Simulation summary

r²SCAN gives Ca3SeS2 (space group P-3m1) a one-dimensional r.m.s. amplitude of vibration of calcium atoms at 298 K of 0.091 angstrom, a one-dimensional r.m.s. amplitude of vibration of selenium atoms at 298 K of 0.086 angstrom and a one-dimensional r.m.s. amplitude of vibration of sulfur atoms at 298 K of 0.088 angstrom.
RPBE gives Li2In2GeSe6 (space group Cc) a formation energy per atom of -0.67 eV per atom.
r²SCAN predicts that Sr2Ga3 (space group Cmcm) has a current spin polarisation (positive for majority spin) of 0.00 %, a smallest principal value of the plasma frequency tensor of 1.64 eV, a largest principal value of the plasma frequency tensor of 3.65 eV, a resistivity–MFP product of 27.3 10⁻¹⁶ Ω m², a (ρλ)_min (best transport axis) of 16.8 10⁻¹⁶ Ω m² and a highest ρλ among the transport axes of 67.7 10⁻¹⁶ Ω m².
r2SCAN+rVV10 gives Ni(100) [Fm-3m] with a CuS2(100) [Pa-3] overlayer a work of separation W_sep of 2.82 J/m², a shortest nearest-neighbor distance across the interface of 2.14 angstrom and a work function difference (CuS2 minus Ni) of 0.11 eV.
EAM (force field) gives Pt5PdCu4 (space group P4/mmm) a lowest optical phonon frequency at Γ (imaginary shown as negative) of 39.09 cm⁻¹.
r²SCAN predicts that Cu7Ag (space group C2/m) has a Cu 3d contribution to N(EF) in states per eV per Cu atom of 0.095 and an Ag 4d contribution to N(EF) in states per eV per Ag atom of 0.055.
r²SCAN predicts that KBePO4 (space group Pna21) (remark: signs depend on the cell's orientation) has a bare electronic contribution to r42 of -0.38 pm/V, a bare electronic contribution to r23 of -0.38 pm/V, a bare electronic contribution to r13 of 0.00 pm/V, a bare electronic contribution to r33 of 0.31 pm/V and a bare electronic contribution to r51 of 0.00 pm/V.
r²SCAN gives La2Rh4Ga3Sn (space group P-4m2) a La 5d contribution to N(EF) in states per eV per La atom of 0.58, a La 4f contribution to N(EF) in states per eV per La atom of 0.089, a Rh 4d contribution to N(EF) in states per eV per Rh atom of 0.42, a Ga 4s contribution to N(EF) in states per eV per Ga atom of 0.045, a Ga 4p contribution to N(EF) in states per eV per Ga atom of 0.34 and a Sn 5s contribution to N(EF) in states per eV per Sn atom of 0.042.
OFR2 predicts that an O atom occupying a N lattice site in Zr3AlN2 (space group P63/mmc) (1 in 12) (remark: doubtful: it includes the strain energy of another functional's geometry) has a substitutional energy of -1.33 eV.
r2SCAN+rVV10 gives K4HgAs2 (space group R-3m) an energy separation ΔE to the next valence band of 0.00 eV.
r²SCAN predicts that Cs4PbU3O12 (space group Im-3m) has an energy above the ground-state hull of 15 meV atom⁻¹, an energy of cohesion of 5.58 eV per atom, a mass density of 7.71 g/cc and a formation energy per atom including spin-orbit coupling of -2.790 eV per atom.
r²SCAN gives TiPtP (space group P-62m) a main component Vzz of the EFG tensor at Ti of -3.59 ×10²¹ V/m², a quadrupole asymmetry parameter for titanium of 0.11, a Ti quadrupolar coupling magnitude of 21.4 MHz and a Ti NQR frequency ν_NQR (highest line) of 4.59 MHz.
PET-OMat-S (machine-learned potential) gives Gd2S3-type yttrium oxide (-3% uniaxial strain along [010]) a strain energy Es of 10.94 meV atom⁻¹ and a σ (uniaxial, tension positive) of -9.077 GPa.
r²SCAN predicts that P on N's site next to interstitial N in wurtzite GaN (space group P63mc) has a transition level ε(1+/0) measured from the VBM of 1.11 eV and a transition level ε(0/1-) measured from the VBM of 2.30 eV.
r2SCAN with spin–orbit coupling gives AcFePtO6 (space group P312) an orbital magnetic moment of iron with spins along c of 0.063 μB, an orbital magnetic moment of platinum with spins along c of 0.003 μB, an orbital magnetic moment of oxygen with spins along c of 0.004 μB, an orbital magnetic moment of iron with spins along [1 −1 0] of 0.027 μB, an orbital magnetic moment of platinum with spins along [1 −1 0] of 0.011 μB and an orbital magnetic moment of oxygen with spins along [1 −1 0] of 0.003 μB.
r²SCAN predicts that La6YIn2 (space group C2/m) has a reflectance at 450 nm of 66 %, a reflectance at 550 nm of 67 %, a reflectance at 633 nm of 67 % and a reflectance at 650 nm of 67 %.